{"compound": "Zr2Al3C4", "space_group": "P63/mmc", "system": "(0001) surface", "method": "the study of adsorption in HSE06 (starting from r2SCAN's structures)", "O adsorption energy (HSE06) [eV]": -0.897}